crystal; space group; theory; remark; result
Hf₃VN₄; P-6m2, No. 187; DFT-r2SCAN; -; cell volume V (8 atoms) 87.13 Å³
ZrSeTe; R3m, No. 160; rev-vdW-DF2; -; "unit cell volume (hexagonal axes) 253.5 Å³; number of atoms in the cell 9; volume per atom 28.16 Å³"
CdZn₂O₃; Imm2, No. 44; PET-MAD-S 1.6 (machine-learned potential); -; volume of the unit cell (Z = 2) 157.0 Å³
Pb6HgSTe6; R3m; GFN1-xTB (tight binding); -; conventional cell volume (hexagonal axes, 42 atoms) 1199 Å³
InGa₃SbP₃; R3m, No. 160; PBEsol+D3(BJ)-ATM; -; cell volume (hexagonal axes, 24 atoms) 545.8 Å³
PtCuGa; Imm2; DFT-r2SCAN; -; "volume of the unit cell 82.20 Å³; number of atoms in the cell 6"
Mg4TeS3; Pmn21; DFT-r2SCAN; -; "volume of the conventional unit cell 401.0 Å³; number of atoms in the cell 16"
PbSnSeS; P4/mmm, No. 123; DFT (LDA); -; "unit cell volume 101.0 Å³; number of atoms in the cell 4"
ZnSiO₃; R-3c, No. 167; rigid-ion Morse (force field); -; "volume of the unit cell (hexagonal axes, 30 atoms) 262.8 Å³; volume per atom 8.759 Å³"
Rh; Fm-3m, No. 225; GFN1-xTB (tight binding); -; "volume of the conventional unit cell 57.01 Å³; number of atoms in the cell 4; volume per atom 14.25 Å³"
AgNiSb₂; P-3m1, No. 164; vdW-DF3-opt2; -; "conventional cell volume 82.38 Å³; number of atoms in the cell 4"
Zr₃NiPt₂ZnGa₂; Amm2, No. 38; DFT-r2SCAN; -; "volume of the unit cell 303.5 Å³; number of formula units Z 2"
Bi₂AlS₄Cl; C2/m, No. 12; vdW-DF3-opt1; doubtful: it relaxed to a cell whose proportions differ from the given one's by over 8%; "unit cell volume (16 atoms) 349.0 Å³; volume per atom 21.81 Å³"
Ti2IrSi2; P4/mbm; DFT-PBEsol; -; "unit cell volume 143.7 Å³; number of atoms in the cell 10"
2H-WSe2; P63/mmc; optB88-vdW; -; volume of the conventional unit cell (Z = 2) 127.9 Å³
Li₂BaCrO₄; I-42m, No. 121; AM05+U; -; "unit-cell volume 208.0 Å³; number of atoms in the cell 16"
NaCu₃Te₂; R-3m, No. 166; DFT-r2SCAN; -; unit cell volume (hexagonal axes, 18 atoms) 371.2 Å³
ZnSnO2; P4mm; DFT (LDA); -; "cell volume V 233.2 Å³; number of atoms in the cell 16"
BaSrScO₃Cl; P-42₁m, No. 113; DFT-r2SCAN; -; unit-cell volume (Z = 4) 504.8 Å³
ordered Hf₃Ge₀.₅Si₀.₅; Pm-3, No. 200; DFT (LDA); -; "volume of the unit cell 148.4 Å³; number of atoms in the cell 8"
TiNiB₃; Cmcm, No. 63; DFT-r2SCAN; -; unit cell volume (Z = 4) 166.2 Å³
Zr₂MoAu; Fm-3m, No. 225; DFT-r2SCAN; -; conventional cell volume (Z = 4) 305.0 Å³
Ag₂ZnSiO₄; P2₁, No. 4; DFT-r2SCAN; -; conventional cell volume (Z = 2) 210.1 Å³
ordered HgTe₀.₅S₀.₅; Fmmm, No. 69; DFT-r2SCAN; -; unit-cell volume (32 atoms) 846.0 Å³
Ni₂CuTi₅; Imm2, No. 44; DFT-HSE06; -; "volume of the unit cell 229.1 Å³; number of atoms in the cell 16"
14H-SiC; -; DFT-r2SCAN; -; "unit-cell volume 289.2 Å³; number of formula units Z 14; volume per atom 10.33 Å³"
Li₅Cu₂O₄(O₂)₄; P2/m, No. 10; DFT-PBE; -; "unit-cell volume 200.3 Å³; number of formula units Z 1"
PdAuZn; Cm, No. 8; PET-OMat-S (machine-learned potential); -; "unit-cell volume (12 atoms) 189.3 Å³; volume per atom 15.77 Å³"
LaAgSn₂Se₄; P2/m, No. 10; r2SCAN+rVV10; -; "cell volume (8 atoms) 213.7 Å³; volume per atom 26.71 Å³"
Tl2PbI4; C2/m; MACE-MPA-0 (machine-learned potential); -; volume of the conventional unit cell (14 atoms) 641.5 Å³
NaLiRe2N4; P-3m1; DFT-r2SCAN; -; "conventional cell volume (8 atoms) 78.56 Å³; volume per atom 9.820 Å³"
TiNiGa; I4mm; DFT-PBEsol; -; "unit-cell volume 80.06 Å³; number of formula units Z 2"